Calculated properties

- Si(CN2)2 (space group Pn-3m): r2SCAN+D4 principal EFG component Vzz at N 4.27 10²¹ V/m², EFG asymmetry parameter η at N 0.00, ν_+(¹⁴N) 1.583 MHz